With the Boltzmann equation for a metal (on r2SCAN's electron-phonon coupling, with PBEsol's spin-orbit correction), we obtain for Rb3Au3Zn4 (space group No. 164) (spin-orbit: if heavy) a r2SCAN electron-phonon resistivity at room temperature in the lowest-resistivity direction, including any SOC correction of 16.16 uOhm cm, a ρ_max/ρ_min over directions (r2SCAN, SOC-corrected where applicable) of 98.85, an electron Drude lifetime τ_D at room temperature from r2SCAN, with spin–orbit correction if any of 10.6 fs and a r2SCAN resistivity of a square wire of width 8 nm at room temperature, including any spin-orbit correction of 27.3 uOhm cm.